| Compound | Space group | Functional | Absorption coefficient at 589 nm from direct transitions [per μm] | η_max of an ideal 0.5 μm thick solar cell (direct transitions only) [%] |
|---|---|---|---|---|
| Rb2TiAt6 | Fm-3m, No. 225 | r2SCAN shifted to the HSE06 gap+SOC | 14 | 31.2 |
| ZnSi64 | P-43m | r2SCAN shifted to the HSE06 gap | 3.2 | 0.7 |